First-principles data

1. NiO8ICl in R3: LDA conventional cell volume (hexagonal axes) 424.5 Å³, number of atoms in the cell 33
2. Pb2TiSnO6 in P4mm: PBEsol conventional cell volume 130.3 Å³, number of atoms in the cell 10
3. Cl7 Nb3 Se5 in P21/m: r²SCAN-L unit-cell volume (Z = 2) 800.7 Å³, volume per atom 26.69 Å³
4. Pd10ZnCd in C2/m: MACE-MPA-0 (machine-learned potential) conventional cell volume 376.3 Å³, number of atoms in the cell 24
5. Al2 Ca1 O6 Zr1 in P4/mmm: MACE-MPA-0 (machine-learned potential) volume of the unit cell (Z = 1) 100.0 Å³
6. C14H16Ag2N6O8 in P-1: r²SCAN+D3(BJ) volume of the conventional unit cell 450.3 Å³, number of atoms in the cell 46
7. Ir1 Ru1 in P-6m2: r2SCAN volume of the unit cell (2 atoms) 27.70 Å³
8. Cu1 Ga1 Ir1 Rh1 in F-43m: r2SCAN cell volume (16 atoms) 211.2 Å³, volume per atom 13.20 Å³
9. face-centered cubic tungsten: PBE unit cell volume (4 atoms) 65.69 Å³
10. α-manganese arsenide in P63/mmc: r²SCANh conventional cell volume (4 atoms) 73.44 Å³, volume per atom 18.36 Å³
11. B8 Rh18 Ti1 Zn10 in P4/mbm: r2SCAN volume of the conventional unit cell 900.6 Å³, number of formula units Z 2, volume per atom 12.17 Å³
12. Rb2ZrF6 (rubidium hexafluorozirconate) in P-3m1: PW91 unit cell volume (9 atoms) 158.4 Å³
13. pyroxene SrCoGe2O6: r2SCAN unit cell volume 502.0 Å³, number of formula units Z 4
14. C1 Pt4 Ta3 in P21/m: r2SCAN unit-cell volume 472.0 Å³, number of atoms in the cell 32
15. Ag1 Cl2 Li1 in R-3m: r²SCAN+D3(BJ) unit-cell volume (hexagonal axes, Z = 3) 222.5 Å³
16. Ba7 Ca1 O16 in I-42m: r2SCAN volume of the unit cell 779.5 Å³, number of formula units Z 2